With PET-OMat-S (machine-learned potential), we obtain for Fe$_{2}$Ni$_{4}$GeSi in #123 a volume of the conventional unit cell (8 atoms) of 91.40 Å³ and a volume per atom of 11.43 Å³.

With r²SCAN, we obtain for K6NbSbSe8 in R3 a volume of the conventional unit cell (hexagonal axes, Z = 3) of 1564 Å³ and a volume per atom of 32.58 Å³.

With PET-OMAD-S (machine-learned potential), we obtain for CrReS$_{6}$ in #83 a volume of the conventional unit cell of 151.4 Å³ and a number of formula units Z of 1.

With PBEsol, we obtain for SiC$_{2}$As$_{4}$ in #224 a volume of the conventional unit cell of 967.7 Å³ and a number of atoms in the cell of 14.

Calculations on Ga5AlN6 in Cm with SevenNet-l3i5 (machine-learned potential) yield a volume of the conventional unit cell (Z = 2) of 277.0 Å³.

With r2SCAN+rVV10, we obtain for Mg$_{8}$Te$_{7}$S in #215 a volume of the conventional unit cell of 2035 Å³ and a number of formula units Z of 4.

With r²SCAN, we obtain for Li$_{2}$TiGeO$_{5}$ in #1 a volume of the conventional unit cell (18 atoms) of 188.3 Å³.

With r²SCAN, we obtain for half-Heusler ZrNiGe in F-43m a volume of the conventional unit cell (Z = 4) of 200.9 Å³.

Calculations on V$_{2}$Pt$_{3}$ in #71 with r²SCAN yield a volume of the conventional unit cell (10 atoms) of 145.4 Å³.

Calculations on MgCd$_{2}$CuO$_{4}$ in #65 with SevenNet-0 (machine-learned potential) yield a volume of the conventional unit cell of 195.9 Å³ and a number of formula units Z of 2.

With SevenNet-l3i5 (machine-learned potential), we obtain for molybdenum monoarsenide (MoAs) in #187 a volume of the conventional unit cell of 32.89 Å³ and a number of formula units Z of 1.

Calculations on Cu4O(AsO4)2 in P21/c with r²SCAN yield a volume of the conventional unit cell of 703.2 Å³, a number of formula units Z of 4 and a volume per atom of 11.72 Å³.